Computed values

Crystal & Symmetry & System & Method & Remark & Result \\
\hline
GeVO$_4$ & I4$_1$md, No. 109 & at a temperature of 600 K & r2SCAN+U & - & κ$_L$ along a 8.0 W/(m·K); b-direction phonon thermal conductivity k$_{ph}$ 8.0 W/(m·K); c-axis phonon thermal conductivity k$_{ph}$ 10 W/(m·K) \\
Ga$_2$SbP & P$\bar{4}$m2, No. 115 & at a temperature of 300 K & r2SCAN+rVV10 & - & κ$_{ph}$ 29 W/(m·K); lattice thermal conductivity κ$_l$ in the absence of isotopic disorder 29 W/(m·K); lattice thermal conductivity at a crystallite size of 100 nm 10 W/(m·K); phonon thermal diffusivity 18 mm²/s; volumetric specific heat at constant volume 1.58 MJ/(m³ K); heat-capacity-weighted relative anharmonic linewidth (% of phonon frequency) 0.73 \\
Sr$_6$Mn$_5$O$_{15}$ & R32, No. 155 & at a temperature of 300 K & r2SCAN+U & - & κ$_{ph}$ 2.0 W/(m·K); lattice thermal conductivity κ$_l$ in the absence of isotopic disorder 2.0 W/(m·K); lattice thermal conductivity at a crystallite size of 100 nm 1.8 W/(m·K); phonon thermal diffusivity 0.80 mm²/s; volumetric specific heat at constant volume 2.55 MJ/(m³ K); heat-capacity-weighted relative anharmonic linewidth (% of phonon frequency) 3.6 \\
RbVO(PO$_4$) & P2$_1$2$_1$2$_1$, No. 19 & at a temperature of 600 K & r2SCAN+U & - & κ$_{ph}$ 0.83 W/(m·K); lattice thermal conductivity κ$_l$ in the absence of isotopic disorder 0.83 W/(m·K); lattice thermal conductivity at a crystallite size of 100 nm 0.80 W/(m·K); phonon thermal diffusivity 0.36 mm²/s; volumetric specific heat at constant volume 2.31 MJ/(m³ K) \\
TlCoUS$_3$ & Cmcm, No. 63 & at a temperature of 300 K & r²SCAN & - & κ$_L$ along a 1.3 W/(m·K); b-direction phonon thermal conductivity k$_{ph}$ 0.24 W/(m·K); c-axis phonon thermal conductivity k$_{ph}$ 1.4 W/(m·K) \\
PtSnSe & Pca2$_1$, No. 29 & at a temperature of 600 K & r²SCAN & - & κ$_L$ along a 4.8 W/(m·K); b-direction phonon thermal conductivity k$_{ph}$ 4.1 W/(m·K); c-axis phonon thermal conductivity k$_{ph}$ 5.3 W/(m·K) \\
AcHS & P6$_3$/mmc, No. 194 & at a temperature of 300 K & r²SCAN & - & κ$_L$ along a 8.6 W/(m·K); b-direction phonon thermal conductivity k$_{ph}$ 8.6 W/(m·K); c-axis phonon thermal conductivity k$_{ph}$ 7.7 W/(m·K) \\
MgTi2O5 & Cmc21 & at 300 K & r²SCAN & - & κ$_{ph}$ 6.3 W/(m·K); lattice thermal conductivity κ$_l$ in the absence of isotopic disorder 6.3 W/(m·K); lattice thermal conductivity at a crystallite size of 100 nm 4.2 W/(m·K); phonon thermal diffusivity 2.3 mm²/s; volumetric specific heat at constant volume 2.68 MJ/(m³ K); heat-capacity-weighted relative anharmonic linewidth (% of phonon frequency) 3.6 \\
Ca$_4$N$_2$S & Cmcm, No. 63 & at a temperature of 300 K & r²SCAN & - & κ$_{ph}$ 4.2 W/(m·K); lattice thermal conductivity κ$_l$ in the absence of isotopic disorder 4.3 W/(m·K); lattice thermal conductivity at a crystallite size of 100 nm 3.4 W/(m·K); phonon thermal diffusivity 2.2 mm²/s; volumetric specific heat at constant volume 1.92 MJ/(m³ K); heat-capacity-weighted relative anharmonic linewidth (% of phonon frequency) 2.5 \\
CdIn$_4$P$_4$S & R3m, No. 160 & at a temperature of 600 K & r2SCAN+rVV10 & - & κ$_L$ along a 9.0 W/(m·K); b-direction phonon thermal conductivity k$_{ph}$ 9.0 W/(m·K); c-axis phonon thermal conductivity k$_{ph}$ 6.6 W/(m·K) \\
Sr$_2$ZnS$_3$ & Pnma, No. 62 & at a temperature of 600 K & r²SCAN & - & κ$_L$ along a 0.92 W/(m·K); b-direction phonon thermal conductivity k$_{ph}$ 1.5 W/(m·K); c-axis phonon thermal conductivity k$_{ph}$ 0.85 W/(m·K) \\
Y2ZrS5 & Pnma & at 300 K & r²SCAN & - & κ$_{ph}$ 3.3 W/(m·K); lattice thermal conductivity κ$_l$ in the absence of isotopic disorder 3.3 W/(m·K); lattice thermal conductivity at a crystallite size of 100 nm 2.3 W/(m·K); phonon thermal diffusivity 1.8 mm²/s; volumetric specific heat at constant volume 1.85 MJ/(m³ K); heat-capacity-weighted relative anharmonic linewidth (% of phonon frequency) 1.7 \\
Ti3Rh5 & Pbam & at 600 K & r²SCAN & metallic, and in good metals electrons carry most of the heat; the lattice part leaves out scattering by electrons, so may be too high & κ$_{ph}$ 2.3 W/(m·K); lattice thermal conductivity κ$_l$ in the absence of isotopic disorder 2.3 W/(m·K); lattice thermal conductivity at a crystallite size of 100 nm 2.0 W/(m·K); phonon thermal diffusivity 0.80 mm²/s; volumetric specific heat at constant volume 2.84 MJ/(m³ K); heat-capacity-weighted relative anharmonic linewidth (% of phonon frequency) 2.5 \\
AlPSe$_4$ & I222, No. 23 & at a temperature of 300 K & r2SCAN+rVV10 & - & κ$_L$ along a 8.3 W/(m·K); b-direction phonon thermal conductivity k$_{ph}$ 0.55 W/(m·K); c-axis phonon thermal conductivity k$_{ph}$ 0.78 W/(m·K) \\
Cu$_2$ZnO$_4$ & Fd$\bar{3}$m, No. 227 & at a temperature of 600 K & r²SCAN & - & κ$_{ph}$ 16 W/(m·K); lattice thermal conductivity κ$_l$ in the absence of isotopic disorder 16 W/(m·K); lattice thermal conductivity at a crystallite size of 100 nm 8.6 W/(m·K); phonon thermal diffusivity 4.1 mm²/s; volumetric specific heat at constant volume 3.81 MJ/(m³ K); heat-capacity-weighted relative anharmonic linewidth (% of phonon frequency) 1.6 \\
CoSF & P2/m, No. 10 & at a temperature of 600 K & r²SCAN & - & κ$_{ph}$ 4.0 W/(m·K); lattice thermal conductivity κ$_l$ in the absence of isotopic disorder 4.0 W/(m·K); lattice thermal conductivity at a crystallite size of 100 nm 3.3 W/(m·K); phonon thermal diffusivity 1.3 mm²/s; volumetric specific heat at constant volume 2.98 MJ/(m³ K); heat-capacity-weighted relative anharmonic linewidth (% of phonon frequency) 4.1 \\
ilmenite-type TlSbO$_3$ & - & at a temperature of 600 K & r2SCAN+rVV10 & - & κ$_{ph}$ 1.8 W/(m·K); lattice thermal conductivity κ$_l$ in the absence of isotopic disorder 1.8 W/(m·K); lattice thermal conductivity at a crystallite size of 100 nm 1.6 W/(m·K); phonon thermal diffusivity 0.79 mm²/s; volumetric specific heat at constant volume 2.24 MJ/(m³ K); heat-capacity-weighted relative anharmonic linewidth (% of phonon frequency) 3.3 \\
Mg$_2$CdSeS$_2$ & Cmc2$_1$, No. 36 & at a temperature of 300 K & r2SCAN+rVV10 & - & κ$_L$ along a 5.5 W/(m·K); b-direction phonon thermal conductivity k$_{ph}$ 6.3 W/(m·K); c-axis phonon thermal conductivity k$_{ph}$ 7.5 W/(m·K) \\
BaCa$_4$Cu$_2$N$_4$ & P4/ncc, No. 130 & at a temperature of 300 K & r²SCAN & - & κ$_{ph}$ 3.9 W/(m·K); lattice thermal conductivity κ$_l$ in the absence of isotopic disorder 4.0 W/(m·K); lattice thermal conductivity at a crystallite size of 100 nm 2.7 W/(m·K); phonon thermal diffusivity 2.1 mm²/s; volumetric specific heat at constant volume 1.85 MJ/(m³ K); heat-capacity-weighted relative anharmonic linewidth (% of phonon frequency) 1.5 \\
TiMnRhSi & F$\bar{4}$3m, No. 216 & at a temperature of 300 K & r²SCAN & - & κ$_{ph}$ 26 W/(m·K); lattice thermal conductivity κ$_l$ in the absence of isotopic disorder 27 W/(m·K); lattice thermal conductivity at a crystallite size of 100 nm 17 W/(m·K); phonon thermal diffusivity 8.9 mm²/s; volumetric specific heat at constant volume 2.89 MJ/(m³ K); heat-capacity-weighted relative anharmonic linewidth (% of phonon frequency) 0.30 \\
MoO$_3$ & Pna2$_1$, No. 33 & at a temperature of 600 K & r²SCAN & - & κ$_L$ along a 2.4 W/(m·K); b-direction phonon thermal conductivity k$_{ph}$ 2.0 W/(m·K); c-axis phonon thermal conductivity k$_{ph}$ 4.5 W/(m·K) \\
CsSmO2 & P63/mmc, no. 194 & at 300 K & r²SCAN & - & κ$_{ph}$ 6.1 W/(m·K); lattice thermal conductivity κ$_l$ in the absence of isotopic disorder 6.1 W/(m·K); lattice thermal conductivity at a crystallite size of 100 nm 4.5 W/(m·K); phonon thermal diffusivity 3.2 mm²/s; volumetric specific heat at constant volume 1.90 MJ/(m³ K); heat-capacity-weighted relative anharmonic linewidth (% of phonon frequency) 2.5 \\
xenotime YPO$_4$ & - & at a temperature of 600 K & r²SCAN & - & κ$_{ph}$ 8.3 W/(m·K); lattice thermal conductivity κ$_l$ in the absence of isotopic disorder 8.3 W/(m·K); lattice thermal conductivity at a crystallite size of 100 nm 6.3 W/(m·K); phonon thermal diffusivity 2.8 mm²/s; volumetric specific heat at constant volume 3.00 MJ/(m³ K); heat-capacity-weighted relative anharmonic linewidth (% of phonon frequency) 1.9 \\
zircon-type ErVO$_4$ & - & at a temperature of 300 K & r²SCAN & - & κ$_{ph}$ 7.8 W/(m·K); lattice thermal conductivity κ$_l$ in the absence of isotopic disorder 7.8 W/(m·K); lattice thermal conductivity at a crystallite size of 100 nm 5.4 W/(m·K); phonon thermal diffusivity 3.3 mm²/s; volumetric specific heat at constant volume 2.37 MJ/(m³ K); heat-capacity-weighted relative anharmonic linewidth (% of phonon frequency) 2.1 \\
Ca$_2$MoO$_4$ & Pbca, No. 61 & at a temperature of 300 K & r2SCAN+U & - & κ$_L$ along a 6.3 W/(m·K); b-direction phonon thermal conductivity k$_{ph}$ 5.8 W/(m·K); c-axis phonon thermal conductivity k$_{ph}$ 5.1 W/(m·K) \\
2H-WSe2 & P63/mmc & at 600 K & r2SCAN+rVV10 & - & κ$_{ph}$ 19 W/(m·K); lattice thermal conductivity κ$_l$ in the absence of isotopic disorder 20 W/(m·K); lattice thermal conductivity at a crystallite size of 100 nm 11 W/(m·K); phonon thermal diffusivity 9.6 mm²/s; volumetric specific heat at constant volume 1.97 MJ/(m³ K); heat-capacity-weighted relative anharmonic linewidth (% of phonon frequency) 0.48 \\
Cs$_3$TaS$_4$ & Pnma, No. 62 & at a temperature of 300 K & r2SCAN+rVV10 & - & κ$_L$ along a 0.26 W/(m·K); b-direction phonon thermal conductivity k$_{ph}$ 0.29 W/(m·K); c-axis phonon thermal conductivity k$_{ph}$ 0.25 W/(m·K) \\
Li$_5$TcO$_6$ & C2/m, No. 12 & at a temperature of 300 K & r²SCAN & - & κ$_{ph}$ 4.3 W/(m·K); lattice thermal conductivity κ$_l$ in the absence of isotopic disorder 4.3 W/(m·K); lattice thermal conductivity at a crystallite size of 100 nm 3.5 W/(m·K); phonon thermal diffusivity 1.2 mm²/s; volumetric specific heat at constant volume 3.63 MJ/(m³ K); heat-capacity-weighted relative anharmonic linewidth (% of phonon frequency) 4.9 \\
AuOCl & R$\bar{3}$, No. 148 & at a temperature of 300 K & r²SCAN & - & κ$_L$ along a 3.7 W/(m·K); b-direction phonon thermal conductivity k$_{ph}$ 3.7 W/(m·K); c-axis phonon thermal conductivity k$_{ph}$ 3.6 W/(m·K) \\
ZrTeSe4 & P2/m & at 300 K & r2SCAN+rVV10 & - & κ$_{ph}$ 3.4 W/(m·K); lattice thermal conductivity κ$_l$ in the absence of isotopic disorder 3.4 W/(m·K); lattice thermal conductivity at a crystallite size of 100 nm 2.1 W/(m·K); phonon thermal diffusivity 2.3 mm²/s; volumetric specific heat at constant volume 1.48 MJ/(m³ K); heat-capacity-weighted relative anharmonic linewidth (% of phonon frequency) 4.4 \\
Ga$_3$AlP$_4$ & I$\bar{4}$2m, No. 121 & at a temperature of 600 K & r²SCAN & - & κ$_{ph}$ 24 W/(m·K); lattice thermal conductivity κ$_l$ in the absence of isotopic disorder 24 W/(m·K); lattice thermal conductivity at a crystallite size of 100 nm 7.7 W/(m·K); phonon thermal diffusivity 12 mm²/s; volumetric specific heat at constant volume 1.96 MJ/(m³ K); heat-capacity-weighted relative anharmonic linewidth (% of phonon frequency) 1.4 \\
BaCuScS$_3$ & Cmcm, No. 63 & at a temperature of 300 K & r²SCAN & - & κ$_L$ along a 4.3 W/(m·K); b-direction phonon thermal conductivity k$_{ph}$ 2.4 W/(m·K); c-axis phonon thermal conductivity k$_{ph}$ 2.8 W/(m·K) \\